DFT results

We ran r2SCAN on Pd₉Ca₃B₂As [P3̄m1, No. 164] and found that its electrons per atom (filled shells, As 4p) is 4.0 and its band centre from the Fermi level (filled shells, As 4p) is -3.73 eV.
When Sc3MgRh2 [P4/mmm] is calculated with r2SCAN, the states at the Fermi level is 0.50 per eV per atom.
We ran PBEsol on NaSrHgBi [F-43m] and found that its lowest optical phonon at the zone centre (negative if imaginary) is 43.66 cm⁻¹.
When In₁₃P₁₁S₃ [P3, No. 143] (light: lamp, lifetime: 1, gap: HSE06, bands: semilocal) is calculated with HSE06, with r²SCAN's spin-orbit correction, the calculated band gap in the cell is 1.64 eV.
We ran SG4 on ordered Cd₀.₅Hg₀.₅InF₅ [P1̄, No. 2] (remark: doubtful) and found that its hole mass (harmonic mean over directions) is 5.221 m_e.
When a-HfO₂ with a crystalline TiWC₂ overlayer, interfacial oxygen 4.5 nm⁻² is calculated with r²SCAN with HSE06 band edges (remark: a learned potential made the glass; doubtful), the hole barrier is 4.079 eV.
When ordered Cd₀.₂Hg₀.₈Te [Imm2, No. 44] is calculated with PET-OMat-S (machine-learned potential), the bulk modulus is 34 GPa.
When HgGe₃Si₄As₂ [P3̄m1, No. 164] is calculated with self-consistent phonons (a learned potential corrected by r²SCAN+rVV10, on DFT's structure as the potential relaxed it when warm), the static frequency of the softest mode that doubles the cell at 300 K by SCPH in a potential corrected to r2SCAN is 17 cm⁻¹, the static frequency of the lowest optical mode at Γ at 300 K by SCPH in a potential corrected to r2SCAN is 11 cm⁻¹, the static frequency of the lowest optical mode at Γ, if it's polar, at 300 K by SCPH in a potential corrected to r2SCAN is 11 cm⁻¹, the lowest static frequency in the superlattice at 300 K by SCPH in a potential corrected to r2SCAN is 11 cm⁻¹ and the vibrational free energy at 300 K by SCPH in a potential corrected to r2SCAN is -12.7 meV per atom.
We ran r²SCAN+rVV10 on Ti₂O₃(0001) on a BaSe₃(100) substrate (remark: this method failed a lab check: work of separation) and found that its work of separation is 2.20 J/m².
We ran r2SCAN on LaSc2Pd2 [I4/mmm] and found that its interband ε2 (3 eV) is 6.6 and its interband ε2 (5 eV) is 7.1.
When Zr₂B [R3̄m, No. 166] is calculated with r2SCAN, the superconducting gap is 0.24 meV, the gap spread is 75 %, the London penetration depth is 66 nm, the coherence length is 230 nm, the Sommerfeld coefficient with phonon enhancement is 5.7 mJ/(K² mol of formula units) and the states of both spins at Fermi level is 0.52 per eV per atom.
We ran r2SCAN on La2FePdGe4 [Amm2] and found that its log moment slope with log volume is 1.15 and its hydrostatic bulk modulus is 89.2 GPa.